First-principles data

Q: What does r²SCAN give for CaMgAuGa (Cmc21)?
A: The reflectance (450 nm) is 59 %, the reflectance (550 nm) is 53 %, the reflectance (633 nm) is 49 % and the reflectance (650 nm) is 49 %.

Q: What does r2SCAN+rVV10 give for BaTaSe3 (P63/mmc)?
A: The reflectance (450 nm) is 29 %, the reflectance (550 nm) is 33 %, the reflectance (633 nm) is 35 % and the reflectance (650 nm) is 35 %.

Task: estimate the r²SCAN result for ZrTi2AgC (P4/mmm).
Answer: reflectance (450 nm) 50 %, reflectance (550 nm) 50 %, reflectance (633 nm) 52 % and reflectance (650 nm) 51 %

Q: What does r²SCAN give for NiIn3 (Pnma)?
A: The reflectance (450 nm) is 66 %, the reflectance (550 nm) is 65 %, the reflectance (633 nm) is 69 % and the reflectance (650 nm) is 69 %.

Q: What does r²SCAN give for SrPtAs2 (Cmcm)?
A: The reflectance (450 nm) is 37 %, the reflectance (550 nm) is 46 %, the reflectance (633 nm) is 51 % and the reflectance (650 nm) is 52 %.

Task: estimate the r²SCAN result for TaMo5 (Cmmm).
Answer: reflectance (450 nm) 60 %, reflectance (550 nm) 58 %, reflectance (633 nm) 60 % and reflectance (650 nm) 61 %

Q: What does r²SCAN give for Pd5Zn3 (Cmmm)?
A: The reflectance (450 nm) is 55 %, the reflectance (550 nm) is 60 %, the reflectance (633 nm) is 64 % and the reflectance (650 nm) is 63 %.

Task: estimate the r²SCAN result for Hf2Ru5B2As (P4/mbm).
Answer: reflectance (450 nm) 50 %, reflectance (550 nm) 50 %, reflectance (633 nm) 51 % and reflectance (650 nm) 51 %

Task: estimate the r²SCAN result for Sr2AgGa4Al3 (P-4m2).
Answer: reflectance (450 nm) 58 %, reflectance (550 nm) 54 %, reflectance (633 nm) 51 % and reflectance (650 nm) 51 %

Task: estimate the r²SCAN result for TiGa2Al (I-4m2).
Answer: reflectance (450 nm) 52 %, reflectance (550 nm) 53 %, reflectance (633 nm) 49 % and reflectance (650 nm) 49 %

Task: estimate the r²SCAN result for Sr2PtAg3 (Cm).
Answer: reflectance (450 nm) 46 %, reflectance (550 nm) 56 %, reflectance (633 nm) 55 % and reflectance (650 nm) 54 %

Task: estimate the r²SCAN result for PdZn15 (P-6m2).
Answer: reflectance (450 nm) 77 %, reflectance (550 nm) 73 %, reflectance (633 nm) 71 % and reflectance (650 nm) 70 %

Q: What does r²SCAN give for Ag2Au2Bi (C2/m)?
A: The reflectance (450 nm) is 62 %, the reflectance (550 nm) is 68 %, the reflectance (633 nm) is 69 % and the reflectance (650 nm) is 69 %.

Task: estimate the r²SCAN result for CaZn5Al7 (Imm2).
Answer: reflectance (450 nm) 80 %, reflectance (550 nm) 81 %, reflectance (633 nm) 82 % and reflectance (650 nm) 82 %

Q: What does r²SCAN give for LiFe6Ge5 (R-3m)?
A: The reflectance (450 nm) is 49 %, the reflectance (550 nm) is 52 %, the reflectance (633 nm) is 53 % and the reflectance (650 nm) is 53 %.

Task: estimate the r²SCAN result for Ti2Ta2NbB6 (Cmmm).
Answer: reflectance (450 nm) 45 %, reflectance (550 nm) 49 %, reflectance (633 nm) 52 % and reflectance (650 nm) 53 %